Calculated properties

| Crystal | Space group | Theory | Result | experimental value |
|---|---|---|---|---|
| CaO2H2-II | - | r²SCAN shifted to the HSE06 gap | refractive index (589 nm, 14° from c) 1.64; n_b(589 nm) 1.65; refractive index n at 29° from [100] (λ = 589 nm) 1.66 | CaO2H2 (trigonal, P-3m1): refractive index = 1.574 (single crystal, at 589 nm, in the basal plane) |
| MgCdSeS | P3m1 | r²SCAN+rVV10 shifted to the HSE06 gap | ordinary refractive index at 589 nm 2.35; index of refraction for c-polarized light (589 nm) 2.34 | - |
| C6H11BrO2 | No. 14 | r²SCAN+rVV10 shifted to the HSE06 gap | refractive index n at 8° from [100] (λ = 589 nm) 1.57; refractive index at 589 nm approximately along c* 1.67; n_b(589 nm) 1.71 | - |
| C14H20N2NaO2P | Cc | r²SCAN+rVV10 shifted to the HSE06 gap | n_b(589 nm) 1.68; refractive index (589 nm, 17° from c) 1.73; refractive index n at 12° from [100] (λ = 589 nm) 1.90 | - |
| K7NbP4 | Pmn21 | r²SCAN+rVV10 shifted to the HSE06 gap | n (E ∥ a, λ = 589 nm) 3.20; n_b(589 nm) 3.10; index of refraction for c-polarized light (589 nm) 3.14 | - |
| ZnNiF6 | R-3 | r²SCAN+U shifted to the HSE06 gap | ordinary refractive index at 589 nm 2.03; index of refraction for c-polarized light (589 nm) 2.08 | - |
| K2Rb3CsAs2 | No. 156 | r²SCAN+rVV10 shifted to the HSE06 gap | ordinary refractive index at 589 nm 2.46; index of refraction for c-polarized light (589 nm) 3.53 | - |
| Li2OHCl | No. 62 | r²SCAN shifted to the HSE06 gap | n (E ∥ a, λ = 589 nm) 1.49; n_b(589 nm) 1.49; index of refraction for c-polarized light (589 nm) 1.51 | - |
| TiPaCr2O8 | No. 119 | r²SCAN+U shifted to the HSE06 gap | ordinary refractive index at 589 nm 2.55; index of refraction for c-polarized light (589 nm) 2.74 | - |
| LiBeBr3 | P21/m | r²SCAN+rVV10 shifted to the HSE06 gap | refractive index at 589 nm approximately along c* 1.82; refractive index n at 4° from [100] (λ = 589 nm) 1.84; n_b(589 nm) 1.85 | - |
| NaFr2As | No. 194 | r²SCAN shifted to the HSE06 gap + SOC | ordinary refractive index at 589 nm 2.63; index of refraction for c-polarized light (589 nm) 3.19 | - |
| KAgSn2Br6 | P1 | r²SCAN+rVV10 shifted to the HSE06 gap | refractive index n at 36° from [100] (λ = 589 nm) 2.19; n (λ = 589 nm, E at 48° to b) 2.29; n (λ = 589 nm, E at 42° to b) 2.36 | - |
| C26H34I2N6Ni | No. 2 | r²SCAN+rVV10 shifted to the HSE06 gap | refractive index n at 42° from [100] (λ = 589 nm) 1.68; n (λ = 589 nm, E at 21° to b) 1.83; refractive index (589 nm, 34° from c) 1.89 | - |
| Ba2BiNbO6 | R-3 | r²SCAN shifted to the HSE06 gap | ordinary refractive index at 589 nm 2.36; index of refraction for c-polarized light (589 nm) 2.34 | - |
| CaBaGe | No. 62 | r²SCAN shifted to the HSE06 gap | n (E ∥ a, λ = 589 nm) 4.27; n_b(589 nm) 3.51; index of refraction for c-polarized light (589 nm) 3.90 | - |
| LiSb3O4Br2 | No. 38 | r²SCAN shifted to the HSE06 gap | n (E ∥ a, λ = 589 nm) 2.53; n_b(589 nm) 2.54; index of refraction for c-polarized light (589 nm) 2.37 | - |
| orthorhombic CeBaO3 | No. 62 | r²SCAN shifted to the HSE06 gap | n (E ∥ a, λ = 589 nm) 2.11; n_b(589 nm) 2.11; index of refraction for c-polarized light (589 nm) 2.13 | - |
| Mn3Na2Br8 | No. 166 | r²SCAN+U+rVV10 shifted to the HSE06 gap | ordinary refractive index at 589 nm 1.88; index of refraction for c-polarized light (589 nm) 1.87 | - |
| In3YLa2Te6 | No. 12 | r²SCAN+rVV10 shifted to the HSE06 gap | n (E ∥ a, λ = 589 nm) 3.72; n_b(589 nm) 3.73; index of refraction at 589 nm for light polarized perpendicular to the ab-plane 4.00 | - |
| AgKS | No. 62 | r²SCAN+rVV10 shifted to the HSE06 gap | n (E ∥ a, λ = 589 nm) 1.95; n_b(589 nm) 2.27; index of refraction for c-polarized light (589 nm) 2.06 | - |
| Ta3ScPb4O13 | No. 160 | r²SCAN shifted to the HSE06 gap | ordinary refractive index at 589 nm 2.39; index of refraction for c-polarized light (589 nm) 2.45 | - |
| NaGeVS3 | No. 11 | r²SCAN+rVV10 shifted to the HSE06 gap | n_b(589 nm) 2.48; index of refraction for 589 nm light polarized perpendicular to the bc-plane 2.61; index of refraction for c-polarized light (589 nm) 3.84 | - |
| C20H16N2O | P-1 | r²SCAN+rVV10 shifted to the HSE06 gap | refractive index n at 48° from [100] (λ = 589 nm) 1.82; n (λ = 589 nm, E at 27° to b) 1.93; refractive index (589 nm, 48° from c) 2.09 | - |
| Pm2NdCs3Te6 | No. 12 | r²SCAN+rVV10 shifted to the HSE06 gap | index of refraction at 589 nm for light polarized perpendicular to the ab-plane 2.64; n (E ∥ a, λ = 589 nm) 2.89; n_b(589 nm) 2.89 | - |